At the DFT-PBE level, cubic hafnium oxide shows a unit cell volume (Z = 4) of 132.1 Å³ and a volume per atom of 11.01 Å³.
At the DFT-PBEsol level, Rh2Cu7 (space group P-31m) shows a unit cell volume of 107.3 Å³ and a number of formula units Z of 1.
According to PET-MAD-S 1.6 (machine-learned potential), In2Ga3P5 (space group R3m) has a unit cell volume (hexagonal axes) of 671.9 Å³ and a number of formula units Z of 3.
At the DFT (r2SCAN) level, ScTaGe (space group I4/mmm) shows a unit cell volume of 226.9 Å³ and a number of atoms in the cell of 12.